DFT results

antifluorite disodium sulfide (Fm-3m)
functional: DFT-PBEsol
volume of the unit cell (Z = 4): 273.7 Å³

Sr3CaTi4O12 (Pm)
functional: DFT-HSE06
volume of the unit cell: 234.2 Å³
number of formula units Z: 1
volume per atom: 11.71 Å³